{"formula": "Mn17Fe12", "sg": "I-43m", "xc": "a learned potential, harmonic, on a structure that the potential relaxed and DFT didn't", "lowest optical phonon at Γ (negative if imaginary) by a learned potential [cm⁻¹]": 112, "highest phonon at Γ without the LO shift by a learned potential [cm⁻¹]": 323, "lowest phonon among the waves that double the cell (negative if imaginary) by a learned potential [cm⁻¹]": 72, "most imaginary phonon (negative, or 0 if there is none) by a learned potential [cm⁻¹]": 0, "top of the phonon spectrum by a learned potential [cm⁻¹]": 323, "mean phonon frequency by a learned potential [cm⁻¹]": 201}
{"formula": "Ca2Y2O5", "sg": "Pbam", "xc": "PET-MAD, harmonic, on a structure that the potential relaxed and DFT didn't", "lowest optical phonon at Γ (negative if imaginary) by a learned potential [cm⁻¹]": 36, "highest phonon at Γ without the LO shift by a learned potential [cm⁻¹]": 615, "lowest phonon among the waves that double the cell (negative if imaginary) by a learned potential [cm⁻¹]": 22, "most imaginary phonon (negative, or 0 if there is none) by a learned potential [cm⁻¹]": 0, "top of the phonon spectrum by a learned potential [cm⁻¹]": 632, "mean phonon frequency by a learned potential [cm⁻¹]": 297}
{"formula": "Na₃Sr₂NbO₆", "sg": "Fddd", "xc": "a learned potential, harmonic, on a structure that the potential relaxed and DFT didn't", "lowest optical phonon at Γ (negative if imaginary) by a learned potential [cm⁻¹]": 75, "highest phonon at Γ without the LO shift by a learned potential [cm⁻¹]": 654, "lowest phonon among the waves that double the cell (negative if imaginary) by a learned potential [cm⁻¹]": 39, "most imaginary phonon (negative, or 0 if there is none) by a learned potential [cm⁻¹]": 0, "top of the phonon spectrum by a learned potential [cm⁻¹]": 659, "mean phonon frequency by a learned potential [cm⁻¹]": 290}